Computed values

| crystal | space group | theory | result |
|---|---|---|---|
| tetragonal N3 Rb1 Zr2 | I4/mmm, #139 | DFT (r2SCAN) | Raman shift of the strongest line above 50 cm⁻¹ 562 cm^-1; Raman scattering efficiency of the strongest peak above 50 cm⁻¹ 1486.6 10⁻⁹ per cm and steradian; Raman efficiency summed over all non-longitudinal modes above 50 cm⁻¹ 3517.8 10⁻⁹ per cm and steradian; integrated intensity of the dominant Raman line normalised to the sum over all lines above 50 cm⁻¹ (LO lines excluded) 42 %; frequency of the highest optical mode at q = 0 neglecting LO–TO splitting 752 cm^-1 |
| rhombohedral Mo3 S8 Tl1 V1 | R$\bar{3}$m, #166 | r2SCAN+rVV10 | Raman shift of the strongest line above 50 cm⁻¹ 395 cm^-1; Raman scattering efficiency of the strongest peak above 50 cm⁻¹ 2069.3 10⁻⁹ per cm and steradian; Raman efficiency summed over all non-longitudinal modes above 50 cm⁻¹ 5553.5 10⁻⁹ per cm and steradian; area fraction of the strongest peak in the Raman spectrum 37 %; frequency of the highest optical mode at q = 0 neglecting LO–TO splitting 474 cm^-1 |
| tetragonal Bi2 Cl1 O4 Y1 | P4/mmm, #123 | DFT (LDA) | Raman shift of the strongest line above 50 cm⁻¹ 128 cm^-1; Raman scattering efficiency of the strongest peak above 50 cm⁻¹ 520.6 10⁻⁹ per cm and steradian; Raman efficiency summed over all non-longitudinal modes above 50 cm⁻¹ 1409.2 10⁻⁹ per cm and steradian; integrated intensity of the dominant Raman line normalised to the sum over all lines above 50 cm⁻¹ (LO lines excluded) 37 %; frequency of the highest optical mode at q = 0 neglecting LO–TO splitting 549 cm^-1 |